- Co2TiSi in Fm-3m: r2SCAN highest phonon frequency ω_max 403 cm^-1, first moment of the normalized phonon density of states 253 cm^-1, Θ_D from the first moment of the phonon DOS 485 K, largest phonon DOS gap 0 cm^-1, vibrational energy at 0 K 47.0 meV per atom, c_V(298 K) 0.452 kJ/(kg K)
- ScMoFe in Imma: r2SCAN K_0 129 GPa
- hexagonal MoTe2(0001) covered by CaCrO4(100): r2SCAN+rVV10 work of separation W_sep 0.332 J/m², d_min (film–substrate) 3.15 angstrom, interfacial dipole energy 0.455 eV
- BaSrCl4 in R-3m: HSE12 hole effective mass m_h* harmonically averaged over directions 1.202 m_0, Hill-averaged shear modulus G_H 13.13 GPa, VRH Young's modulus 34.84 GPa, elastic constant C11 49.22 GPa, elastic constant C12 24.18 GPa, elastic constant C13 26.82 GPa
- CaTeF6 in C2/m: r2SCAN m_e* along b 1.4 m_0, effective electron mass at 3° to the c direction 1.6 m_0, electron mass in a direction 3° away from the perpendicular to the b–c plane 1.8 m_0
- MgAl2S4 in R-3m, substitutional gadolinium on the magnesium site: HSE06 (remark: 4f levels left out) transition level (+/−) above E_v 2.52 eV, transition level (+/−) below E_c 0.46 eV
- amorphous indium-silicon-arsenic-sulfur (10 at.% In, 13 at.% Si, 6 at.% As and 71 at.% S): r2SCAN (remark: a learned potential made the glass) dielectric constant κ (static) 7.587
- KPt2S3 (0001) surface in P-3m1: r2SCAN+rVV10 surface electron affinity (semilocal DFT) 2.00 eV, surface semilocal IP 3.47 eV
- ZnAl2Se2S2 in C2: HSE06 theoretical VBM–CBM gap 3.5 eV
- KIrCl6 in C2/c: HSE06 maximum absolute local magnetic moment on Ir (atomic-sphere integration) 0.99 μ_B, maximum absolute local magnetic moment on Cl (atomic-sphere integration) 0.13 μ_B
- V6(P3O10)(P2O7)2 in P2_1/m: HSE06 maximum absolute local magnetic moment on V (atomic-sphere integration) 2.27 μ_B
- NaAlF4 (110) surface in Cmcm, 3.5-Å-thick slab: vdW-DF-cx (remark: doubtful: it includes the strain energy of another functional's geometry) surface energy per unit area 0.7 J/m²
- Ni5GaSi in P4/mmm: r2SCAN L* value 83, a* value 0.00, CIELAB b* 9, chroma C* 9
- NdHo3S6 in P2_1/m: r2SCAN elastic modulus c11 132 GPa, elastic modulus c12 39.1 GPa, elastic modulus c13 57.9 GPa, elastic modulus c22 138 GPa, elastic modulus c23 52.9 GPa, elastic modulus c33 143 GPa
- sulvanite-type Cu3VTe4: AMSET without the carriers' screening of phonons (r2SCAN's bands fitted to HSE06's, with spin-orbit coupling) μ_e (AMSET, 600 K) 34 cm² V⁻¹ s⁻¹, peak n-type thermoelectric power factor S²σ at 600 K from AMSET 55.4 μW/(cm K²), n-type Seebeck coefficient S (10¹⁹ cm⁻³, 600 K, AMSET) -531 uV/K, peak n-type ZT at 600 K with an assumed lattice thermal conductivity 1.60, electron mobility μ_e at 600 K along the second-highest-mobility axis (AMSET) 34 cm² V⁻¹ s⁻¹, polar optical phonon scattering rate of electrons in the pure crystal at 600 K 35.1 per ps
- ZrGe2S5Te in Cm: r2SCAN+rVV10 hole effective mass m_h* harmonically averaged over directions 1.141 m_0, Γ-point frequency of the computational cell's topmost phonon branch 372.2 cm^-1, energy relative to the composition-weighted average of Ge3S5Te and Zr3S5Te in their P31m forms 51.65 meV per atom
- CaAu4Al8Si in I4/mmm: r2SCAN R(450 nm) 45 %, R(550 nm) 36 %, R(633 nm) 35 %, R(650 nm) 40 %
- Sr3Al2P4 in C2/c: r2SCAN conduction-band effective mass 0.76 m_0
- GaAs(100) covered by Bi2O2S(110): r2SCAN+rVV10 work of separation W_sep 0.62 J/m², d_min (film–substrate) 1.87 angstrom
- La3BO3N2 in Pnma, substitutional carbon on the nitrogen site, 4c position, (x, y, z) = (0.24, 0.25, 0.3), growth chemical potentials minimizing the defect's E_form: r2SCAN with HSE06 band edges formation energy in the 0 charge state with the Fermi level at the valence band maximum 1.67 eV, formation energy in the -1 charge state with the Fermi level at the valence band maximum 3.23 eV
- SnGe3 in P-4m2, dilute-limit Cr incorporation: r2SCAN (remark: it replaces Ge; with a chemical potential of 0.0 eV for the replaced atom) enthalpy of dissolution of the solute from its elemental form 1.45 eV
- AgNbO3 in R3c, (21-31) surface: r2SCAN surface energy per unit area 1.0 J/m²
- AuCa in Cmcm: PBEsol (remark: doubtful) average electron speed at the Fermi level 5.161 10⁵ m/s
- C6H9GdO9 in P2_1: r2SCAN+rVV10 elastic modulus c11 39.9 GPa, elastic modulus c12 23.0 GPa, elastic modulus c13 11.6 GPa, elastic modulus c22 36.1 GPa, elastic modulus c23 16.7 GPa, elastic modulus c33 41.7 GPa
- La2Zr2O5S2 in I4/mmm, electron transport: r2SCAN + SOC maximum power factor divided by relaxation time at 300 K 4.8 ×10¹⁰ W/(m K² s), maximum power factor divided by relaxation time at 600 K 13 ×10¹⁰ W/(m K² s), maximum power factor divided by relaxation time at 900 K 23 ×10¹⁰ W/(m K² s)
- Pb2InGeS5 in Cmc21: r2SCAN n(Ge 4s) per atom summed over filled states 1.4, barycentre of the filled part of the Ge 4s band referenced to the Fermi energy -9.74 eV, n(Ge 4p) per atom summed over filled states 2.1, n(S 3p) per atom summed over filled states 4.6, barycentre of the filled part of the S 3p band referenced to the Fermi energy -4.04 eV
- OsCoSn4 in I422: r2SCAN-L (remark: doubtful: it includes the strain energy of another functional's geometry) formation energy from the elements 0.1 eV per atom
- L12 VRh3, ε_biax = +0.8% in the (001) plane: HSE06 average electron speed at the Fermi level 7.327 10⁵ m/s
- Sc6AsP3S2 in C2/m: r2SCAN small-sphere absorption in water over the 400–700 nm range 12 μm²/μm³, small-sphere absorption in water over the 700–1350 nm range 14 μm²/μm³
- Nb2VMn3 in P6_3/mmc, parallel magnetic moments: rVV10 DOS within ~0.4 eV of E_F 1.395 states/eV per atom, spin polarisation in the vicinity of the Fermi level 11.89 %
- Ru4AlGe3 in P4/mmm: r2SCAN rigidity modulus 65 GPa, Young's modulus E 179 GPa
- BiThTe (111) surface in P4/nmm: r2SCAN+rVV10 surface energy per unit area 0.7 J/m²